With r2SCAN, we obtain for SrCu₂O₃ (Cmmm) (at 600 K) a v_median of heat carriers along the axis of smallest κ of 1.9 km s⁻¹ and a median relaxation time of heat-carrying phonons along the lowest-κ direction of 3.1 ps. With r2SCAN, we obtain for LaPaN₂Te (I4mm) (at 300 K) a median group speed of heat-carrying modes in the direction of best heat conduction of 1.8 km s⁻¹ and a median phonon scattering time for heat-carrying modes in the direction of best heat conduction of 8.4 ps. With r²SCAN+rVV10, we obtain for Mn₂HfSe₆ (C2/m) (at 600 K) a v_median of heat carriers along the axis of smallest κ of 1.2 km s⁻¹ and a median relaxation time of heat-carrying phonons along the lowest-κ direction of 31 ps. With r2SCAN, we obtain for CaScS₂F (P4/nmm) (at 300 K) a v_median of heat carriers along the axis of smallest κ of 2.6 km s⁻¹ and a median relaxation time of heat-carrying phonons along the lowest-κ direction of 12 ps. Calculations on BaVO₃Cl (Pnma) (at 300 K) with r2SCAN yield a v_median of heat carriers along the axis of smallest κ of 1.8 km s⁻¹ and a median relaxation time of heat-carrying phonons along the lowest-κ direction of 7.9 ps. With r²SCAN+U, we obtain for BaNi₃FeO₈ (C2/m) (at 600 K) a v_median of heat carriers along the axis of smallest κ of 2.9 km s⁻¹ and a median relaxation time of heat-carrying phonons along the lowest-κ direction of 12 ps. Calculations on Co₂P₂O₇ (P2₁/c) (at 300 K) with r²SCAN+U yield a median phonon group velocity (heat-carrying modes) of 3.0 km s⁻¹. With r²SCAN+rVV10, we obtain for RbKCd₂P₂ (P3̄m1) (at 300 K) a median group speed of heat-carrying modes in the direction of best heat conduction of 1.5 km s⁻¹ and a median phonon scattering time for heat-carrying modes in the direction of best heat conduction of 7.1 ps. Calculations on CaAs₂O₆ (P3̄1m) (at 300 K) with r2SCAN yield a median group speed of heat-carrying modes in the direction of best heat conduction of 3.2 km s⁻¹ and a median phonon scattering time for heat-carrying modes in the direction of best heat conduction of 9.6 ps. With r2SCAN, we obtain for RbErO₂ (R3̄m) (at 300 K) a median group speed of heat-carrying modes in the direction of best heat conduction of 1.9 km s⁻¹ and a median phonon scattering time for heat-carrying modes in the direction of best heat conduction of 8.8 ps. Calculations on PdSeO₃ (C2/m) (at 300 K) with r²SCAN+rVV10 yield a median group speed of heat-carrying modes in the direction of best heat conduction of 2.0 km s⁻¹ and a median phonon scattering time for heat-carrying modes in the direction of best heat conduction of 7.0 ps. Calculations on SrPtO₃ (Cmcm) (at 600 K) with r2SCAN yield a median group speed of heat-carrying modes in the direction of best heat conduction of 2.5 km s⁻¹ and a median phonon scattering time for heat-carrying modes in the direction of best heat conduction of 6.3 ps. Calculations on GeTeSe (C2/m) (at 300 K) with r²SCAN+rVV10 yield a median group speed of heat-carrying modes in the direction of best heat conduction of 2.2 km s⁻¹ and a median phonon scattering time for heat-carrying modes in the direction of best heat conduction of 3.6 ps. With r2SCAN, we obtain for PbSb₂O₆ (P3̄1m) (at 600 K) a median group speed of heat-carrying modes in the direction of best heat conduction of 1.8 km s⁻¹ and a median phonon scattering time for heat-carrying modes in the direction of best heat conduction of 1.5 ps. With r²SCAN+rVV10, we obtain for Rb2Pt3S4 (Fmmm) (at 600 K) a v_median of heat carriers along the axis of smallest κ of 0.85 km s⁻¹ and a median relaxation time of heat-carrying phonons along the lowest-κ direction of 6.3 ps. Calculations on Mn₂VS₆ (C2/m) (at 300 K) with r²SCAN+rVV10 yield a v_median of heat carriers along the axis of smallest κ of 2.0 km s⁻¹ and a median relaxation time of heat-carrying phonons along the lowest-κ direction of 38 ps. With r²SCAN+rVV10, we obtain for MgGeO3 (P21/m) (at 600 K) a median group speed of heat-carrying modes in the direction of best heat conduction of 3.4 km s⁻¹ and a median phonon scattering time for heat-carrying modes in the direction of best heat conduction of 3.0 ps. Calculations on 2H delafossite CuFeO₂ (at 300 K) with r²SCAN+U yield a median group speed of heat-carrying modes in the direction of best heat conduction of 4.3 km s⁻¹ and a median phonon scattering time for heat-carrying modes in the direction of best heat conduction of 24 ps. With r²SCAN+rVV10, we obtain for BaSr3Sb2O (I4mm) (at 600 K) a v_median of heat carriers along the axis of smallest κ of 1.8 km s⁻¹ and a median relaxation time of heat-carrying phonons along the lowest-κ direction of 15 ps. With r2SCAN, we obtain for Zr₃Al₄C₆ (R3̄m) (at 300 K) a v_median of heat carriers along the axis of smallest κ of 2.9 km s⁻¹ and a median relaxation time of heat-carrying phonons along the lowest-κ direction of 19 ps. With r²SCAN+U, we obtain for InWO₄ (Cmmm) (at 300 K) a v_median of heat carriers along the axis of smallest κ of 2.4 km s⁻¹ and a median relaxation time of heat-carrying phonons along the lowest-κ direction of 17 ps. With r²SCAN+rVV10, we obtain for Ba₂LaAlS₅ (Cmc2₁) (at 600 K) a median group speed of heat-carrying modes in the direction of best heat conduction of 1.7 km s⁻¹ and a median phonon scattering time for heat-carrying modes in the direction of best heat conduction of 3.8 ps. Calculations on RbPt(SO₄)₂ (P1̄) (at 600 K) with r2SCAN yield a median group speed of heat-carrying modes in the direction of best heat conduction of 1.5 km s⁻¹ and a median phonon scattering time for heat-carrying modes in the direction of best heat conduction of 1.2 ps. Calculations on BaB₁₂H₁₂ (P31c) (at 600 K) with r2SCAN yield a median phonon group velocity (heat-carrying modes) of 2.2 km s⁻¹. Calculations on SrSiTeO₆ (P312) (at 600 K) with r2SCAN yield a v_median of heat carriers along the axis of smallest κ of 2.2 km s⁻¹ and a median relaxation time of heat-carrying phonons along the lowest-κ direction of 6.0 ps. With r²SCAN+rVV10, we obtain for BaAl₂Se₄ (Cccm) (at 300 K) a v_median of heat carriers along the axis of smallest κ of 1.3 km s⁻¹ and a median relaxation time of heat-carrying phonons along the lowest-κ direction of 17 ps. With r²SCAN+rVV10, we obtain for WTeSe (C2/m) (at 300 K) a median group speed of heat-carrying modes in the direction of best heat conduction of 2.2 km s⁻¹ and a median phonon scattering time for heat-carrying modes in the direction of best heat conduction of 21 ps. Calculations on CuAuIn2S4 (Fmm2) (at 300 K) with r2SCAN yield a v_median of heat carriers along the axis of smallest κ of 1.5 km s⁻¹ and a median relaxation time of heat-carrying phonons along the lowest-κ direction of 39 ps. Calculations on NaFeMo₂O₈ (C2/c) (at 300 K) with r²SCAN+U yield a median phonon group velocity (heat-carrying modes) of 2.0 km s⁻¹. With r²SCAN+rVV10, we obtain for Cs2Pt3S4 (Fmmm) (at 300 K) a median group speed of heat-carrying modes in the direction of best heat conduction of 1.3 km s⁻¹ and a median phonon scattering time for heat-carrying modes in the direction of best heat conduction of 11 ps. Calculations on CaSn₂O₃ (Pnma) (at 600 K) with r²SCAN+rVV10 yield a v_median of heat carriers along the axis of smallest κ of 1.4 km s⁻¹ and a median relaxation time of heat-carrying phonons along the lowest-κ direction of 30 ps. With r2SCAN, we obtain for MoO3 (Pna21) (at 600 K) a median group speed of heat-carrying modes in the direction of best heat conduction of 3.0 km s⁻¹ and a median phonon scattering time for heat-carrying modes in the direction of best heat conduction of 0.57 ps.